{"formula": "Sc2NbCo5Si2", "sg": "P4/mbm", "xc": "r2SCAN", "volume of the unit cell (Z = 2) [Å³]": 272.8}
{"formula": "RuCo3", "sg": "Cmmm", "xc": "RPBE", "volume of the unit cell (Z = 2) [Å³]": 96.93}
{"formula": "Sr2Ir2AlSi", "sg": "P4mm", "xc": "LDA", "volume of the unit cell (Z = 1) [Å³]": 131.5, "volume per atom [Å³]": 21.92}
{"formula": "TaPt3", "sg": "Pmmn", "xc": "OFR2", "volume of the unit cell [Å³]": 123.5, "number of atoms in the cell": 8}
{"formula": "BaCo2Al9", "sg": "P6/mmm", "xc": "r2SCAN", "volume of the unit cell (Z = 1) [Å³]": 212.3}
{"formula": "Y2Sc2AlInP6", "sg": "P2/m", "xc": "MACE-MPA-0 (machine-learned potential)", "volume of the unit cell (12 atoms) [Å³]": 244.6, "volume per atom [Å³]": 20.39}
{"formula": "TlCdBiCl6", "sg": "P312", "xc": "PBEsol", "volume of the unit cell [Å³]": 282.3, "number of atoms in the cell": 9}
{"formula": "Ti2Nb3Co5", "sg": "P4/mmm", "xc": "r²SCAN+rVV10", "volume of the unit cell [Å³]": 132.8, "number of formula units Z": 1}
{"formula": "CoSi4O10", "sg": "P4/ncc", "xc": "rVV10", "volume of the unit cell (Z = 4) [Å³]": 793.7, "volume per atom [Å³]": 13.23}
{"formula": "KBiZr2O6", "sg": "Amm2", "xc": "SevenNet-l3i5+D3(BJ) (machine-learned potential)", "volume of the unit cell [Å³]": 294.7, "number of formula units Z": 2}
{"formula": "YNiSi", "sg": "I41md", "xc": "HSE06", "volume of the unit cell (Z = 4) [Å³]": 215.8}
{"formula": "SrTh13RuS13", "sg": "Cmcm", "xc": "r²SCAN+rVV10", "volume of the unit cell [Å³]": 2619, "number of atoms in the cell": 112, "volume per atom [Å³]": 23.38}
{"formula": "Ca2TiO4", "sg": "I4/mmm", "xc": "B3LYP", "volume of the unit cell [Å³]": 176.4, "number of formula units Z": 2}
{"formula": "Sr4Fe2O7", "sg": "C2/m", "xc": "r²SCAN+U", "volume of the unit cell (Z = 2) [Å³]": 370.2}
{"formula": "Bi2InTe3SeCl", "sg": "Cm", "xc": "r2SCAN", "volume of the unit cell (Z = 2) [Å³]": 517.1, "volume per atom [Å³]": 32.32}
{"formula": "NaFeTiS3", "sg": "P2_1/m", "xc": "r2SCAN", "volume of the unit cell [Å³]": 227.5, "number of formula units Z": 2}
{"formula": "Li4IrO5", "sg": "I4/m", "xc": "r2SCAN", "volume of the unit cell [Å³]": 170.0, "number of formula units Z": 2, "volume per atom [Å³]": 8.500}
{"formula": "NiCu2", "sg": "Cmcm", "xc": "r2SCAN", "volume of the unit cell (Z = 4) [Å³]": 132.7}
{"formula": "SnSi4O9", "sg": "C2", "xc": "r2SCAN", "volume of the unit cell [Å³]": 312.4, "number of atoms in the cell": 28}
{"formula": "A15 V3Sb", "xc": "MS1", "volume of the unit cell (8 atoms) [Å³]": 118.5}
{"formula": "Cu", "sg": "Fm-3m", "xc": "LDA", "volume of the unit cell [Å³]": 43.38, "number of atoms in the cell": 4}
{"formula": "TaVAl", "sg": "Imma", "xc": "optPBE-vdW", "volume of the unit cell (12 atoms) [Å³]": 187.5}
{"formula": "EuOH", "sg": "R-3m", "xc": "MACE-MPA-0 (machine-learned potential)", "volume of the unit cell (hexagonal axes, 18 atoms) [Å³]": 253.9}
{"formula": "Tl2TeI6", "sg": "P2_1/c", "xc": "HSE06", "volume of the unit cell (18 atoms) [Å³]": 788.6}